Computed values

compound & space group & method & result \\
\hline
Ag$_{5}$LaBa$_{2}$Se$_{6}$ & C2/m, monoclinic & r2SCAN+rVV10 & shortest Ag–Se bond length 2.53 Å; shortest La–Se bond length 2.99 Å; shortest Ba–Se bond length 3.29 Å \\
rock-salt manganese mononitride & Fm$\bar{3}$m, cubic & r²SCAN & directionally averaged linear thermal expansion coefficient α$_{L}$ at 100 K 3.1 ppm/°C; directionally averaged linear thermal expansion coefficient α$_{L}$ at 200 K 7.6 ppm/°C; directionally averaged linear thermal expansion coefficient α$_{L}$ at 300 K 9.7 ppm/°C; directionally averaged linear thermal expansion coefficient α$_{L}$ at 400 K 10.7 ppm/°C; directionally averaged linear thermal expansion coefficient α$_{L}$ at 500 K 11.2 ppm/°C; directionally averaged linear thermal expansion coefficient α$_{L}$ at 700 K 11.7 ppm/°C \\